Computed values

We ran PBEsol on monoclinic AgPt4 in C2/m and found that its unit cell volume is 152.6 Å³ and its number of atoms in the cell is 10.
We ran r2SCAN on tetragonal CuPd6Ti in P4/mmm and found that its unit cell volume (Z = 1) is 115.8 Å³ and its volume per atom is 14.48 Å³.
We ran MACE-MPA-0 (machine-learned potential) on orthorhombic ZnHgMg2O4 in Imm2 and found that its conventional cell volume is 379.8 Å³ and its number of formula units Z is 4.
When orthorhombic W3VSi8 in Immm is calculated with SevenNet-0 (machine-learned potential), the volume of the unit cell is 323.9 Å³ and the number of formula units Z is 2.
When monoclinic FeKAs2O7 in P2_1 is calculated with r²SCAN+U, the volume of the unit cell (Z = 2) is 306.9 Å³.
When MgZn3C4N8 in C2 is calculated with r2SCAN, the cell volume V is 423.4 Å³, the number of atoms in the cell is 32 and the volume per atom is 13.23 Å³.
We ran vdW-DF-cx on ScAl2 in P63/mmc and found that its cell volume V (Z = 4) is 214.8 Å³ and its volume per atom is 17.90 Å³.
When orthorhombic HgCaLi in Pnma is calculated with r2SCAN, the unit cell volume (Z = 4) is 299.2 Å³.
We ran r2SCAN on tetragonal Zn4LaCa3 in P4/mmm and found that its volume of the conventional unit cell is 199.9 Å³ and its number of atoms in the cell is 8.
We ran CHGNet 0.3.0 (machine-learned potential) on trigonal RhRu2 in P-3m1 and found that its conventional cell volume (3 atoms) is 42.28 Å³.
When orthorhombic Cr3TiW2 in Amm2 is calculated with HSEsol, the cell volume V is 158.0 Å³ and the number of atoms in the cell is 12.
When CuI2Br in P21/m is calculated with r2SCAN, the volume of the conventional unit cell (Z = 2) is 262.2 Å³.